DFT results

Na2MoO2S2 (C2/c) by HSE12s (remark: doubtful) → mean electron effective mass 1.52 electron masses
Sr2Pt4GaSb3 (P-4m2) by DFT-r2SCAN → formation energy -0.88 eV per atom
La3TiBi5 (P6_3/mcm) by r²SCAN+rVV10 → colour CIELAB (L*) 75, colour CIELAB (a*) 2, colour CIELAB (b*) -3
LiScTaCoCu2Al3 (Pm), under biaxial strain of +1.6% in the (001) plane by DFT-HSE06 → density of states within about 0.2 eV of the Fermi level 0.465 states/eV per atom, energy relative to the unstrained cell 3.444 meV/atom, mean in-plane stress, positive in tension 2.228 GPa
Ni2Cu7 (P-31m) by EAM (force field) → elastic constant C44 50.55 GPa, Poisson's ratio (Hill average) 0.308, longitudinal speed of sound in a polycrystal 4.877 km/s, transverse speed of sound in a polycrystal 2.570 km/s, elastic Debye temperature 377.6 K
SrLaPSe (R3m) by DFT-r2SCAN → refractive indices for light polarised (across c) 2.769, refractive indices for light polarised (along c) 2.596
La2Ni4Al3 (Cmce) by DFT-r2SCAN → states at the Fermi level 0.73 per eV per atom
Ba2MgAl3Sn4 (P-4m2) by DFT-r2SCAN → states at Fermi level with spin-orbit coupling 0.28 per eV per atom